At the BEEF-vdW level, zircon-type HfSiO<sub>4</sub> shows a unit cell volume of 263.8 Å³ and a number of formula units Z of 4.
At the GGA-PBEsol level, tetragonal AlGa<sub>2</sub>PN<sub>2</sub> in I-4m2, tetragonal shows a unit cell volume of 161.9 Å³, a number of formula units Z of 2 and a volume per atom of 13.49 Å³.
According to r2SCAN+rVV10, triclinic Mo<sub>3</sub>Hg<sub>2</sub>I<sub>5</sub>Br<sub>3</sub> in P-1, triclinic has a volume of the conventional unit cell of 823.4 Å³, a number of atoms in the cell of 26 and a volume per atom of 31.67 Å³.
According to r²SCAN, orthorhombic W<sub>5</sub>Ti<sub>3</sub> in Pmm2, orthorhombic has a unit-cell volume of 129.6 Å³ and a number of atoms in the cell of 8.
According to BEEF-vdW, monoclinic Al<sub>3</sub>Cu<sub>2</sub>CoTaScLi in Pm, monoclinic has a cell volume (9 atoms) of 138.2 Å³ and a volume per atom of 15.36 Å³.
According to r²SCAN, cubic Pb<sub>7</sub>Rh<sub>3</sub> in Im-3m, cubic has a cell volume V of 949.2 Å³ and a number of formula units Z of 4.
According to GGA-PBE, In5Ga2P4As3 in R3m has a unit-cell volume (hexagonal axes) of 1098 Å³ and a number of formula units Z of 3.
According to r²SCAN, monoclinic NiCs<sub>2</sub>SbP in P2<sub>1</sub>/m, monoclinic has a cell volume (Z = 2) of 340.4 Å³.